Q: What does r2SCAN meta-GGA give for strontium metaborate in Pbcn, No. 60?
A: The cell volume V (28 atoms) is 344.1 Å³.

Q: What does r2SCAN meta-GGA give for Ni6NbZr in Pmm2, No. 25?
A: The cell volume V is 99.60 Å³ and the number of formula units Z is 1.

Task: estimate the r²SCAN+rVV10 result for CeK3Br7 in Cm, No. 8.
Answer: cell volume V (Z = 2) 778.6 Å³

Q: What does r²SCAN+D3(BJ) give for Pt3AgMgSi in R3m, No. 160?
A: The cell volume V (hexagonal axes) is 283.9 Å³ and the number of atoms in the cell is 18.